* V2Fe3Ru3 [R3m]: r²SCAN magnetic moment 1.21 μB per atom